DFT results

SmLi3Sb2 [P-3m1], antimony vacancy (VSb), in the growth that favours it most; r²SCAN with HSE06 band edges (remark: further charges may be stable); formation energy ΔE_f with the Fermi level at the center of the bandgap 0.68 eV
Ba3ThSe7 [Imm2], electrons; r²SCAN + SOC (remark: The undoped crystal's own electrons and holes change the coefficient by 10 μV/K or more up to 10¹⁸ per cm³ at 900 K, and the second set's often at heavier doping and lower temperature too. Those values hang on the gap, and on giving electrons and holes the same relaxation time. r2SCAN usually makes a gap too narrow. HSE06 gives these bands a gap of 1.72 eV); peak thermoelectric power factor per relaxation time at 300 K 14 ×10¹⁰ W/(m K² s); peak thermoelectric power factor per relaxation time at 600 K 29 ×10¹⁰ W/(m K² s); peak thermoelectric power factor per relaxation time at 900 K 40 ×10¹⁰ W/(m K² s)
GaNb4S8 [F-43m], (100) surface, ending in 4 S over 2 Nb; r2SCAN; vertical relaxation of surface sulfur (negative towards the centre of the slab) 0.05 Å
IrCa6Sr [C2/c], neutral strontium vacancy (VSr), Sr-rich; r2SCAN; unrelaxed E_form 0.91 eV
FeKF4 [Pnma]; r²SCAN+U shifted to the HSE06 gap; RI at 589 nm (along a) 1.52; refractive index at 589 nm for light polarized along b 1.49; refractive index along the c axis at 589 nm 1.50
LiCr(TeO3)2 [I-42d]; r²SCAN+U; ΔH_f -1.69 eV/atom
CoRhAs [P4/nmm]; r2SCAN; plasma frequency 2.18 eV; square root of the mean-square Fermi velocity 2.07 ×10⁵ m/s; ρ_0 × λ 23.9 ×10⁻¹⁶ Ω m²; smallest principal plasma frequency 1.82 eV; maximum plasma energy ħω_p 2.76 eV; electrical resistivity times electron mean free path (ρ·λ) for transport along the best axis 16.2 ×10⁻¹⁶ Ω m²
ScYO2Se [P21/m], p-type carriers; HSE06 + SOC; thermopower at 600 K for a doping level of 1e+18 cm⁻³ 633 μV K⁻¹; thermopower at 600 K for a doping level of 1e+19 cm⁻³ 435 μV K⁻¹; thermopower at 600 K for a doping level of 1e+20 cm⁻³ 242 μV K⁻¹; thermopower at 600 K for a doping level of 1e+21 cm⁻³ 75 μV K⁻¹
CeTl2O2F2 [I4/mmm]; r2SCAN; ΔE_hull 119 meV/atom; E_coh per atom 4.78 eV/atom; volumetric mass density 7.45 g/cm^3; ΔH_f (incl. SOC) -2.499 eV/atom
LiI [P63/mmc]; rev-vdW-DF2; bulk modulus K 22 GPa [lab value: LiI (Fm-3m): bulk modulus 17.1 GPa (ultrasonics)]
Ni2MgAsO6 [P1]; r²SCAN+U; vibrational contribution to the free energy at 50 K 76 meV/atom; vibrational contribution to the free energy at 100 K 76 meV/atom; vibrational contribution to the free energy at 200 K 70 meV/atom; vibrational contribution to the free energy at 298 K 58 meV/atom; vibrational contribution to the free energy at 600 K -12 meV/atom; vibrational contribution to the free energy at 1000 K -160 meV/atom
Os2Eu2Si2B [C2/m]; r2SCAN; density of states at the Fermi level 0.93 per eV per atom